Computed values

Within DFT (PBEsol), hexagonal diamond silicon (P63/mmc, hexagonal) (ε_biax = +1.5% in the (10-10) plane) is found to have a lowest zone-centre optic mode frequency (negative when imaginary) of 99.77 cm⁻¹, a lattice thermal conductivity (κxx + κyy + κzz)/3 at 300 K of 95.11 W/m·K, a lattice contribution to the thermal conductivity normal to the c axis at 300 K of 98.75 W/m·K, a κL along the c axis at 300 K of 87.82 W/m·K and an isotopically pure lattice thermal conductivity κ_pure at 300 K, averaged over x, y and z of 99.59 W/m·K. Experiment gives unstrained Si (Fd-3m) a thermal conductivity of 150 W/(m K) (bulk), a thermal conductivity of 157 W/(m K) (intrinsic, pure) and a thermal conductivity of 145 W/(m K). Within DFT (r2SCAN), FeLa2Si3 (Fmmm, orthorhombic) is found to have a plasma frequency of 1.34 eV, a root mean square (RMS) electron velocity on the Fermi surface of 2.22 ×10⁵ m/s, a ρ0 × λ of 70.7 ×10⁻¹⁶ Ω m², an ωp,min of 0.86 eV, a plasma frequency along the direction where it is highest of 1.96 eV and a ρλ product along the best axis of 39.8 ×10⁻¹⁶ Ω m². Within r²SCAN with HSE06 band edges, N at the Si position (NSi) in CaBa3Si2 (Ibam, orthorhombic) (in the growth environment that most promotes this defect) (remark: further charges may be stable) is found to have a formation energy (charge +1, Fermi level at VBM) of 1.43 eV, a formation energy (charge 0, Fermi level at VBM) of 1.38 eV, a formation energy (charge -1, Fermi level at VBM) of 2.26 eV and a formation energy (charge -2, Fermi level at VBM) of 3.00 eV. Within hybrid DFT (HSE06), VSI (Pnma, orthorhombic) is found to have a theoretical lowest direct bandgap of 1.16 eV. Within DFT (r2SCAN), Ag2Pd3Ba (P6/mmm, hexagonal) is found to have a V/N of 20.4 Å^3/atom. Within hybrid DFT (HSE06), the YSc3B4O12 (11-2) surface (P-1, triclinic) (terminated by 4 O over YSc3B4O4, from the bulk band edges) is found to have a surface ionisation energy of 8.17 eV. InRhTb4 (F-43m, cubic) was studied in DFT (r2SCAN), where its plasma frequency equals 1.41 eV, its root mean square (RMS) electron velocity on the Fermi surface equals 1.96 ×10⁵ m/s and its ρ0 × λ equals 53.2 ×10⁻¹⁶ Ω m². Within DFT (r2SCAN), ZrPd2Al3 (P6/mmm) is found to have a ΔEf of -0.77 eV atom⁻¹. Co3Rh (Pm-3m) was studied in DFT (r2SCAN), where its site-resolved magnetic moment (Co) equals 2.12 μB and its site-resolved magnetic moment (Rh) equals 0.87 μB. Within hybrid DFT (HSE06), Zn2Na2Si2O7 (Ama2, orthorhombic) is found to have a ΔEf of -2.31 eV atom⁻¹. Ti2Pd3 on 6H-SiC(000-1) was studied in DFT (r2SCAN), where its interfacial energy equals 1.58 J/m². Within r²SCAN+rVV10, Ca3HgI8 (R-3m) is found to have a shortest Hg–I bond length of 3.06 Å and a shortest Ca–I bond length of 3.11 Å.